DFT results

Formula  Symmetry  Method  Result
rhombohedral lithium hexafluoroniobate  R-3  r²SCAN  dω_max/dP -1.8 cm-1/GPa; mode Grüneisen parameter of the highest-frequency phonon -0.02; minimum mode Grüneisen parameter for frequencies at or above 50 cm-1 -0.2; bulk modulus (K) 8.8 GPa
rhombohedral Ga₄AlN₂P₃  R3m  PET-MAD-S 1.6 (machine-learned potential)  softest optical mode frequency at q = 0 (negative if unstable) 64.30 cm^-1